single-layer HfS$_{2}$ in contact with Nb$_{2}$CS$_{2}$ by r2SCAN+rVV10 → work per unit area to rigidly separate the interface 0.273 J/m^2, vertical distance between the monolayer and the surface 3.28 Å, contact work function 5.70 eV, VL shift on addition of the two-dimensional layer -0.0233 eV
triclinic CoMnO$_{4}$ [P$\bar{1}$] by r2SCAN+U → E above hull 96 meV/atom, mass per unit volume 5.52 g/cm³
monoclinic Sn$_{2}$OF$_{2}$ [P2$_{1}$/m] by r2SCAN+rVV10 shifted to the HSE06 gap → n(589 nm) at 8° from the a axis 2.16, refractive index (589 nm, nearly ⊥ ab plane) 2.30, index of refraction along b at a wavelength of 589 nm 2.39
triclinic TeSe [P1], O$_\text{Se}$, site 1a at 0.5 0.22 0.17, in the growth that favours it most by r2SCAN+rVV10 with HSE06 band edges (remark: further charges may be stable) → defect formation energy at the valence band maximum (q = +2) 1.30 eV, defect formation energy at the valence band maximum (q = +1) 1.85 eV, defect formation energy at the valence band maximum (q = 0) 1.22 eV, defect formation energy at the valence band maximum (q = -2) 2.60 eV
trigonal GaB$_{5}$P$_{6}$ [P3m1] by PBEsol → density of states within about 0.4 eV of the Fermi energy 0.110 states/eV per atom, Hill shear modulus 112.4 GPa, Young's modulus E in the Hill approximation 266.7 GPa, stiffness matrix element C11 279.1 GPa, stiffness matrix element C12 69.58 GPa, stiffness matrix element C13 46.35 GPa
InGa3As4 [P-4m2] by PBEsol+D3(BJ) → volume 23.3 Å3/atom
HfO2 [P42/nmc], Sc on Hf's site by HSE06 → (1+/1-) level relative to the valence band maximum 1.48 eV, (1+/1-) level's depth below the conduction band minimum 4.89 eV
hexagonal CsZnAs [P6$_{3}$/mmc] by vdW-DF-cx → effective mass of electrons 0.05 m_0
triclinic Tl$_{2}$BiAuCl$_{6}$ [P1] by r2SCAN+rVV10 → E above hull 64 meV/atom, cohesive energy (E$_{coh}$) 2.92 eV/atom, mass per unit volume 5.89 g/cm³, energy of formation including the spin-orbit interaction -0.944 eV/atom
cubic NbMoRuIr [F$\bar{4}$3m] by WC (remark: doubtful: the smearing may have much effect on the result) → net spin moment 0.00 μB per atom
monoclinic Na$_{2}$ZnPtO$_{4}$ [P2/c], temperature: 600, bands: hse06, carriers: holes, doping: 19 by strained cells' levels (r2SCAN, without spin-orbit coupling) → valence-band deformation potential 0.6 eV
monoclinic Na$_{3}$ZrV$_{2}$Se$_{6}$ [C2/m] by r2SCAN → m*$_{DOS}$ (electrons) 17 m_0, electron effective density of states (Nc) at room temperature 1.8e+21 per cm³, energy of the next same-spin conduction band above the lowest conduction band 0.79 eV, m$_{h}$ 2.7 m_0, density-of-states mass m$_{d}$* for holes 3.5 m_0, effective density of states at the valence band edge at room temperature 1.6e+20 per cm³
B5N2P2As [I-4m2] by TPSS (remark: doubtful: it includes the strain energy of another functional's geometry) → E$_{form}$ -0.10 eV/atom
orthorhombic ordered CdSe$_{0.5}$S$_{0.5}$ [Pmc2$_{1}$] by Boltzmann equation in r2SCAN → r2SCAN BTE coherent share of κ$_{lat}$ at room temperature 1.00 %, lattice thermal conductivity anisotropy ratio κ$_{max}$/κ$_{min}$ at room temperature (BTE, r2SCAN) 1.16, lattice thermal conductivity along the least conductive direction at room temperature (BTE, r2SCAN) 6.91 W/mK, mean fractional phonon linewidth at room temperature from r²SCAN Boltzmann transport calculations 2.20 %, average κ$_{L}$ at room temperature (BTE, r2SCAN) 7.51 W/mK, r²SCAN κ$_{l}$,avg at room temperature and grain size d = 50 nm 2.3 W/mK
4H-silicon carbide, Sc$_\text{Si}$-Si$_\text{C}$ complex by HSE06 (remark: shallow levels aren't counted) → minimum stable defect charge q -1 e
tetragonal zinc gallium selenide [P$\bar{4}$2m], Ge$_\text{Ga}$, 1 in 8 by HSE06 → computed largest spacing between adjacent energy levels near the Fermi level 1.141 eV, computed energy gap between occupied and unoccupied states 0.000 eV [experiment: undoped ZnGa2Se4 (phase not stated): band gap 2.2 eV (298 K, approximate value)]